First-principles data

With vdW-DF-cx, we obtain for MgGeO2 (P4/nmm) a unit cell volume of 105.8 Å³, a number of atoms in the cell of 8 and a volume per atom of 13.22 Å³.
With SevenNet-l3i5 (machine-learned potential), we obtain for WTi5C4Si2 (P3m1) a cell volume V (Z = 1) of 145.2 Å³.
Calculations on Hf2GeSb3 (P-4m2) with r²SCAN yield a volume of the unit cell (Z = 1) of 133.5 Å³.
With r²SCAN+U, we obtain for SrFeSiO4 (Cc) a cell volume V of 396.8 Å³ and a number of formula units Z of 4.
Calculations on Al2Cu (C2/c) with GGA-PBEsol yield a unit cell volume of 171.1 Å³ and a number of formula units Z of 4.
Calculations on HfZrCo2Ni2Si4 (C2/m) with DFT-LDA yield a unit cell volume of 258.7 Å³ and a number of formula units Z of 2.
Calculations on CsGa(SeO4)2 (R-3) with r²SCAN+rVV10 yield a conventional cell volume (hexagonal axes) of 562.7 Å³ and a number of formula units Z of 3.
With SevenNet-0 (machine-learned potential), we obtain for LiBiTi2O6 (P4mm) a conventional cell volume of 134.0 Å³, a number of atoms in the cell of 10 and a volume per atom of 13.40 Å³.